- GaInPd6 [#123]: DFT (r2SCAN) unscreened plasma energy of free electrons 4.89 eV, plasmonic quality −ε1/ε2 at 633 nm 0.26, sunlight absorbed by an opaque piece 37 %, daylight through a 10 nm film 17 %, width of hyperbolic range 0.00 eV, mean interband ε2 from 800 to 2500 nm 28
- La8P3Se5 [R-3m]: r²SCAN+rVV10 mean Bader basin volume (La) 23.0 Å³, mean Bader basin volume (P) 32.1 Å³, mean Bader basin volume (Se) 33.4 Å³
- CoFeS4 [P2/m]: DFT (r2SCAN) formation energy -0.47 eV per atom
- CsMgNaO2 [#15]: DFT (r2SCAN) hole mass (along b) 3.0 m_e, hole mass (at 6° from a) 3.5 m_e, hole mass (at 6° from the normal to the ab plane) 25 m_e
- AlMn2O6 [#162]: r²SCAN+U absorption of a small sphere in water (400 to 700 nm) 5.7 μm²/μm³, absorption of a small sphere in water (700 to 1350 nm) 6.5 μm²/μm³
- Sc2Ru5AlSi2 [P4/mbm]: DFT (r2SCAN) permittivity at 633 nm (ε1) 11, permittivity at 633 nm (ε2) 14
- CaLa3Se4 [#221]: r²SCAN+rVV10 interband ε2 (0.5 eV) 8.5, interband ε2 (0.75 eV) 4.3, interband ε2 (1 eV) 1.3, interband ε2 (1.25 eV) 1.2, interband ε2 (1.5 eV) 1.4, interband ε2 (2 eV) 2.3
- BaCrF6In [#156]: PBEsol+DMFT largest lasting moment of a d shell in the paramagnet 2.935 μB, largest instantaneous moment of a d shell 3.018 μB